First-principles data

* ZnInAsTe (R3m), Te on As's site, in the growth that favours it most: r2SCAN+rVV10 with HSE06 band edges formation energy for E_F in the middle of the band gap 0.09 eV
* MnCr₂HfS₆ (R3): r2SCAN+SOC spin magnetization μ₀M 0.06 T
* Ba₈As₅F (I4̄), conduction electrons: r2SCAN+SOC thermopower S with 1e+18 carriers/cm³ at 300 K -419 uV/K, thermopower S with 1e+19 carriers/cm³ at 300 K -228 uV/K, thermopower S with 1e+20 carriers/cm³ at 300 K -81 uV/K, thermopower S with 1e+21 carriers/cm³ at 300 K -35 uV/K
* TlAg₂CaCl₈ (P2/m): r2SCAN+rVV10 average Bader volume of Tl 18.1 Å3, average Bader volume of Ag 18.0 Å3, average Bader volume of Ca 13.1 Å3, average Bader volume of Cl 29.9 Å3
* Ti₈C₃ON₄ (R3̄m): r²SCAN L* 65, color coordinate a* 9, b* (CIELAB color) 6, chroma C* 11
* MgRh₂Sn (P4/mmm): r²SCAN Im ε_inter at ħω = 0.5 eV 71, Im ε_inter at ħω = 0.75 eV 32, Im ε_inter at ħω = 1 eV 25, Im ε_inter at ħω = 1.25 eV 23, Im ε_inter at ħω = 1.5 eV 21, Im ε_inter at ħω = 2 eV 18
* Mg₂Au₃TaO₆ (C2/m): r²SCAN ΔE_f -1.94 eV/atom
* pyrochlore Y₂Ge₂O₇, temperature: 300: r²SCAN lattice contribution to the thermal conductivity at 300 K, maximized over direction (Boltzmann equation, r2SCAN functional) 7.79 W m⁻¹ K⁻¹, r2SCAN-BTE orientationally averaged lattice thermal conductivity at 300 K in the isotopically pure limit 7.83 W m⁻¹ K⁻¹, τ_4ph⁻¹/τ_tot⁻¹ for heat-carrying modes (r2SCAN-BTE, T = 300 K) 6.6 %, phonon mean-free-path at a normalised accumulated thermal conductivity of 0.5 at 300 K (Peierls–Boltzmann equation, r²SCAN) 57.8 nm, lattice thermal conductivity κ_a at 300 K from r2SCAN BTE calculations 7.79 W m⁻¹ K⁻¹, lattice contribution to the thermal conductivity along b at 300 K (Boltzmann transport, r2SCAN meta-GGA) 7.79 W m⁻¹ K⁻¹
* titanite-type CaAlSiO₄F, Ce atom occupying a Ca lattice site: HSE06 double donor level (2+/1+) above E_v 1.37 eV, double donor level (2+/1+) below E_c 5.90 eV, transition level (1+/1-) above E_v 6.72 eV, transition level (1+/1-) below E_c 0.54 eV, transition level (1-/3-) above E_v 7.25 eV, transition level (1-/3-) below E_c 0.02 eV
* Sr₈SbAs₅ (I4̄): r2SCAN+rVV10 worst-axis ρ_0λ 38.5 ×10⁻¹⁶ Ω m²
* BeSnAsP (Cc): HSE06 theoretical E_g (direct) 1.55 eV
* L12 FePd₃, under biaxial strain of +4.5% in the (110) plane, other dimensions fixed: HSE06 wavenumber of the lowest-lying optical phonon at the Brillouin zone centre (negative if imaginary) 74.98 1/cm